When CuPt-ordered InAs0.5Sb0.5 is calculated with AM05, the unit cell volume (hexagonal axes, 12 atoms) is 385.3 Å³. When m-NbLaO4 is calculated with SevenNet-0 (machine-learned potential) (remark: doubtful), the volume of the conventional unit cell is 348.6 Å³, the number of formula units Z is 4 and the volume per atom is 14.52 Å³. We ran GFN1-xTB (tight binding) on PbSi7C8 in P3m1, #156 and found that its conventional cell volume (16 atoms) is 191.0 Å³. When Al4Ba2Si3As in P-4m2, #115 is calculated with DFT (r2SCAN), the volume of the conventional unit cell is 223.9 Å³ and the number of formula units Z is 1.